{"formula": "ZnRu2Ta", "sg": "P4/mmm, #123", "xc": "r²SCAN", "interband ε2 (0.5 eV)": 44, "interband ε2 (0.75 eV)": 37, "interband ε2 (1 eV)": 21, "interband ε2 (1.25 eV)": 10, "interband ε2 (1.5 eV)": 9.1, "interband ε2 (2 eV)": 16}
{"formula": "Ca2InSbN", "sg": "P4/mmm", "xc": "r²SCAN", "interband ε2 (3 eV)": 12, "interband ε2 (5 eV)": 8.6}
{"formula": "BiSnTi4N2", "sg": "P-6m2, #187", "xc": "r²SCAN", "interband ε2 (3 eV)": 12, "interband ε2 (5 eV)": 9.5}
{"formula": "PtRuMnHf", "sg": "F-43m, #216", "xc": "r²SCAN", "interband ε2 (0.5 eV)": 57, "interband ε2 (0.75 eV)": 44, "interband ε2 (1 eV)": 42, "interband ε2 (1.25 eV)": 32, "interband ε2 (1.5 eV)": 27, "interband ε2 (2 eV)": 18}
{"formula": "La3Pt4Sb4", "sg": "Immm", "xc": "r²SCAN", "interband ε2 (0.5 eV)": 39, "interband ε2 (0.75 eV)": 36, "interband ε2 (1 eV)": 25, "interband ε2 (1.25 eV)": 17, "interband ε2 (1.5 eV)": 21, "interband ε2 (2 eV)": 15}
{"formula": "Bi2La4AsN2", "sg": "C2/m, #12", "xc": "r2SCAN+rVV10", "interband ε2 (0.5 eV)": 3.7, "interband ε2 (0.75 eV)": 4.3, "interband ε2 (1 eV)": 4.5, "interband ε2 (1.25 eV)": 4.9, "interband ε2 (1.5 eV)": 4.4, "interband ε2 (2 eV)": 3.9}
{"formula": "In5CoEr", "sg": "P4/mmm, #123", "xc": "r²SCAN", "interband ε2 (0.5 eV)": 38, "interband ε2 (0.75 eV)": 35, "interband ε2 (1 eV)": 29, "interband ε2 (1.25 eV)": 27, "interband ε2 (1.5 eV)": 26, "interband ε2 (2 eV)": 37}
{"formula": "SnIn2Se4", "sg": "C2/m, #12", "xc": "r2SCAN+rVV10", "interband ε2 (3 eV)": 11, "interband ε2 (5 eV)": 8.3}
{"formula": "TiCoAl", "sg": "P63/mmc", "xc": "r²SCAN", "interband ε2 (3 eV)": 20, "interband ε2 (5 eV)": 9.7}
{"formula": "ZnIrZr6", "sg": "R-3, #148", "xc": "r²SCAN", "interband ε2 (3 eV)": 13, "interband ε2 (5 eV)": 9.5}
{"formula": "Pt2NiMg", "sg": "P4/mmm, #123", "xc": "r²SCAN", "interband ε2 (0.5 eV)": 91, "interband ε2 (0.75 eV)": 86, "interband ε2 (1 eV)": 57, "interband ε2 (1.25 eV)": 50, "interband ε2 (1.5 eV)": 36, "interband ε2 (2 eV)": 20}
{"formula": "Ni2CoSc3", "sg": "P4/mmm, #123", "xc": "r²SCAN", "interband ε2 (3 eV)": 12, "interband ε2 (5 eV)": 9.9}
{"formula": "BiSn2SrBa", "sg": "Imm2, #44", "xc": "r2SCAN+rVV10", "interband ε2 (0.5 eV)": 8.3, "interband ε2 (0.75 eV)": 10, "interband ε2 (1 eV)": 13, "interband ε2 (1.25 eV)": 15, "interband ε2 (1.5 eV)": 14, "interband ε2 (2 eV)": 13}
{"formula": "SnRh2La6", "sg": "C2/m, #12", "xc": "r²SCAN", "interband ε2 (3 eV)": 14, "interband ε2 (5 eV)": 7.5}
{"formula": "BiBa2As2", "sg": "Immm, #71", "xc": "r2SCAN+rVV10", "interband ε2 (3 eV)": 12, "interband ε2 (5 eV)": 6.5}
{"formula": "IrLa2", "sg": "Pnma, #62", "xc": "r²SCAN", "interband ε2 (0.5 eV)": 59, "interband ε2 (0.75 eV)": 41, "interband ε2 (1 eV)": 29, "interband ε2 (1.25 eV)": 24, "interband ε2 (1.5 eV)": 19, "interband ε2 (2 eV)": 14}